According to HSE06, cubic Na2CdF6 in Fm-3m has a volume of the conventional unit cell (Z = 4) of 512.7 Å³.

According to PET-OMat-S (machine-learned potential), Sn4SO7 in R3 has a volume of the conventional unit cell (hexagonal axes) of 453.0 Å³ and a number of formula units Z of 3.

According to MACE-MPA-0 (machine-learned potential), CaF2 in Fm-3m has a volume of the conventional unit cell (12 atoms) of 169.4 Å³.

According to r2SCAN, lithium calcium aluminium fluoride (LiCAF) has a volume of the conventional unit cell (18 atoms) of 207.9 Å³.

According to r2SCAN, hexagonal digallium trisulfide has a volume of the conventional unit cell of 660.3 Å³, a number of formula units Z of 6 and a volume per atom of 22.01 Å³.

According to MACE-MPA-0 (machine-learned potential), trigonal Hg6S5Se in P3m1 has a volume of the conventional unit cell of 333.2 Å³ and a number of formula units Z of 1.

At the r2SCAN+rVV10 level, trigonal HgZrTe2 in P-3m1 shows a volume of the conventional unit cell (Z = 1) of 129.1 Å³ and a volume per atom of 32.27 Å³.

According to r2SCAN, orthorhombic Sc2Mg3Co2 in Cmmm has a volume of the conventional unit cell (14 atoms) of 271.0 Å³.

According to PBE, hexagonal germanium(II) telluride in P6_3/mmc has a volume of the conventional unit cell of 111.0 Å³ and a number of atoms in the cell of 4.

At the PBEsol level, hexagonal Sc2V in P-6m2 shows a volume of the conventional unit cell of 57.30 Å³ and a number of atoms in the cell of 3.

At the PET-OMat-S (machine-learned potential) level, orthorhombic Ti2Rh4NiPd in Cmmm shows a volume of the conventional unit cell (Z = 2) of 223.6 Å³.

At the r2SCAN+D3(BJ) level, monoclinic Be3Se2S in C2/m shows a volume of the conventional unit cell of 418.4 Å³ and a number of formula units Z of 4.

According to PBEsol, rhombohedral ordered HgSe0.5Te0.5 in R-3m has a volume of the conventional unit cell (hexagonal axes, 12 atoms) of 299.9 Å³.

At the r2SCAN+SOC level, tetragonal NbMoAg2Al4 in P-4m2 shows a volume of the conventional unit cell (8 atoms) of 128.0 Å³.

At the PBEsol level, tetragonal La4Ni8AgPdSb6 in I-42m shows a volume of the conventional unit cell (Z = 2) of 761.1 Å³.

At the PBEsol level, trigonal PbCdSnH2 in P3m1 shows a volume of the conventional unit cell (Z = 1) of 93.21 Å³.

At the r2SCAN level, rock-salt NbC in Fm-3m shows a volume of the conventional unit cell (Z = 4) of 89.94 Å³.

At the HISS level, Al2Ga2P2AsSb in Pmm2 shows a volume of the conventional unit cell (8 atoms) of 181.4 Å³.

According to LDA, ScRhAu2 in I4/mmm has a volume of the conventional unit cell of 127.2 Å³, a number of formula units Z of 2 and a volume per atom of 15.90 Å³.

At the mBEEF level, rhombohedral Mg3HgTeSe3 in R3m shows a volume of the conventional unit cell (hexagonal axes) of 687.2 Å³ and a number of formula units Z of 3.

At the SevenNet-l3i5 (machine-learned potential) level, Ag2PbGeO4 in P-3m1 shows a volume of the conventional unit cell (8 atoms) of 124.7 Å³.

According to r2SCAN, cubic InSi23 in Pm-3n has a volume of the conventional unit cell (48 atoms) of 1064 Å³ and a volume per atom of 22.17 Å³.

According to PBE+D3(BJ), monoclinic HfSnS4 in Cm has a volume of the conventional unit cell of 268.0 Å³ and a number of formula units Z of 2.

According to r2SCAN+U, CrUO4 in Pbcn has a volume of the conventional unit cell of 294.0 Å³ and a number of atoms in the cell of 24.

According to PBE, rhombohedral Mg3SbO6 in R3 has a volume of the conventional unit cell (hexagonal axes, 30 atoms) of 336.3 Å³.

According to SevenNet-l3i5 (machine-learned potential), hexagonal KSn2AsBr2 in P-6m2 has a volume of the conventional unit cell of 195.7 Å³ and a number of atoms in the cell of 6.

According to r2SCAN, tetragonal K2NaLaSb2 in P-4m2 has a volume of the conventional unit cell (Z = 1) of 233.5 Å³.

According to r2SCAN, YCu2As2 in P-3m1 has a volume of the conventional unit cell (5 atoms) of 92.91 Å³.

According to r2SCAN+U, rhombohedral Ra2ScWO6 in R-3m has a volume of the conventional unit cell (hexagonal axes, Z = 3) of 429.0 Å³.

According to LDA, monoclinic ordered In0.75Ga0.25As0.5Sb0.5 in C2/m has a volume of the conventional unit cell (16 atoms) of 375.4 Å³.

According to LDA, Nb3Se2 in R-3m has a volume of the conventional unit cell (hexagonal axes, 15 atoms) of 266.1 Å³.

According to r2SCAN, tetragonal Mg5Si3 in P4/ncc has a volume of the conventional unit cell (Z = 4) of 618.9 Å³.